First-principles data

crystal, space group, method, result
C16H16N2O5S, P-1, r²SCAN+rVV10, mean Bader charge on carbon atoms 0.23 e; mean Bader charge on hydrogen atoms 0.15 e; mean Bader charge on oxygen atoms -1.27 e; mean Bader charge on nitrogen atoms -1.41 e; mean Bader charge on sulfur atoms 3.16 e
Ru2MnGe, "P4/mmm, no. 123", r2SCAN, mean Bader charge on ruthenium atoms -0.53 e; mean Bader charge on manganese atoms 0.78 e; mean Bader charge on germanium atoms 0.28 e